formula & space group & system & theory & result \\
\hline
tetragonal Cu2HgSnTe4 & I-42m & Co atom occupying a Hg lattice site (Co_Hg), 1 of 4 replaced & PBEsol+DMFT & largest long-lived d-shell local moment in the paramagnetic state 2.867 Bohr magnetons; maximum equal-time d-shell moment 2.915 Bohr magnetons \\
Ti$_2$MoSe$_2$Te$_4$ & P3m1 & constrained to the Ta$_2$MoSe$_2$Te$_4$ lattice & PBEsol+DMFT & largest long-lived d-shell local moment in the paramagnetic state 0.109 Bohr magnetons; maximum equal-time d-shell moment 1.805 Bohr magnetons; m*/m$_{band}$ 1.139 \\
Ag3MnP2O8 & P-1 & neutral Ag vacancy (5-fold site), 42-atom cell & PBEsol+DMFT & largest long-lived d-shell local moment in the paramagnetic state 3.925 Bohr magnetons; maximum equal-time d-shell moment 3.997 Bohr magnetons \\
PtMoO4 & Pnc2 & - & PBEsol+DMFT & largest long-lived d-shell local moment in the paramagnetic state 0.118 Bohr magnetons; maximum equal-time d-shell moment 1.604 Bohr magnetons; m*/m$_{band}$ 1.114 \\
intermetallic MnPd$_2$Ga & Fm$\bar{3}$m & - & PBEsol+DMFT & largest long-lived d-shell local moment in the paramagnetic state 3.939 Bohr magnetons; maximum equal-time d-shell moment 4.028 Bohr magnetons \\
intermetallic Mo$_2$IrCo$_5$ & Amm2 & +0.75% shear deformation between [010] and [100] & PBEsol+DMFT & largest long-lived d-shell local moment in the paramagnetic state 0.373 Bohr magnetons; maximum equal-time d-shell moment 1.773 Bohr magnetons; m*/m$_{band}$ 1.563 \\
NiO & R-3m & S substituting for O, 1 in 14 & PBEsol+DMFT & largest long-lived d-shell local moment in the paramagnetic state 1.878 Bohr magnetons; maximum equal-time d-shell moment 1.908 Bohr magnetons \\
Rb2NaRhF6 & Fm-3m, cubic & - & PBEsol+DMFT & largest long-lived d-shell local moment in the paramagnetic state 0.005 Bohr magnetons; maximum equal-time d-shell moment 0.789 Bohr magnetons \\